hexagonal CaINSr [P6_3mc] by DFT (PBEsol) => static permittivity 15.2